Simulation summary

When Ag2ScAlO4 [P2/m, #10] ((1,1) superlattice) is calculated with HSE06, the average nearest-neighbor distance around Al (CN = 6) is 1.952 Å and the average nearest-neighbor distance around Sc (CN = 6) is 2.092 Å.